With r2SCAN+rVV10, we obtain for KLiY<sub>2</sub>Cl<sub>8</sub> (space group P2/m) an E<sub>hull</sub> of 66 meV atom⁻¹, an atomisation energy per atom of 4.31 eV per atom and a mass density of 2.56 g/cm3.
Calculations on an Al substitutional on Sc in ScNbO<sub>4</sub> (space group C2/m) (1 out of 6) with PBEsol+DMFT yield a largest local d moment surviving at long times in the paramagnet of 0.030 Bohr magnetons and a largest unscreened (instantaneous) d-shell local moment of 1.370 Bohr magnetons.
Calculations on C<sub>7</sub>H<sub>2</sub>N<sub>4</sub>O<sub>4</sub> (space group P2<sub>1</sub>/c) with r2SCAN+rVV10 yield an electron density-of-states effective mass of 3.2 m0, an electron effective density of states (Nc) at 300 K of 1.4e+20 per cm³, a spacing of the two lowest CBs of 0.08 eV, a hole effective mass of 4.2 m0, a hole DOS mass m<sub>dh</sub> of 6.7 m0 and an effective DOS N<sub>v</sub> (T = 300 K) of 4.4e+20 per cm³.
Calculations on PtCuNi<sub>2</sub>Al<sub>4</sub> (space group Amm2) with MACE-MPA-0 (machine-learned potential) (remark: doubtful: it relaxed to a cell whose proportions differ from the given one's by over 8%) yield an average volume per atom of 13.0 A^3/atom.
With r2SCAN+rVV10, we obtain for Fe<sub>2</sub>Pd<sub>3</sub>Zn (space group P4/mmm) a net spin moment of 1.18 Bohr magnetons per atom.
Calculations on Sn3La on amorphous ZrO2 with r²SCAN (remark: a learned potential made the glass) yield a metal work function after separation from the dielectric of 2.856 eV and an unrelaxed interfacial separation energy per unit area of 1.613 J/m^2.
Calculations on Fm-3m TiN(100) on P42/mnm RuO2(110), fit 2 with r2SCAN+rVV10 yield an ideal work of separation (W<sub>sep</sub>) of 2.32 J/m^2, a minimum distance across the interface d<sub>min</sub> of 1.84 Å and a work function of TiN minus that of RuO<sub>2</sub> of -2.68 eV.
Calculations on AgZn<sub>6</sub>Al (space group P4/mmm) with r²SCAN yield a ħω_p of 8.24 eV, a root-mean-square Fermi velocity of 11.7 ×10⁵ m/s, a ρλ of 8.93 ×10⁻¹⁶ Ω m², a smallest intraband plasma frequency of 7.91 eV, a maximum plasma frequency of 8.87 eV and an electrical resistivity times electron mean free path (ρ·λ) for transport along the best axis of 7.99 ×10⁻¹⁶ Ω m².